indium gallium aluminum phosphide (InGaAlP$_3$) (space group Cmc2$_1$) by PET-MAD-S 1.6 (machine-learned potential) -> shear modulus (Hill average) 41.35 GPa, Young's modulus (Hill average) 104.7 GPa, Poisson's ratio (Hill average) 0.266, Vickers hardness (empirical estimate) 6.245 GPa, longitudinal speed of sound in a polycrystal 5.830 km/s, transverse speed of sound in a polycrystal 3.291 km/s